Reported measurements

## PaOS (PbFCl type, P4/nmm, Z = 2)
Experimental results
unit cell volume: 98.44 Å³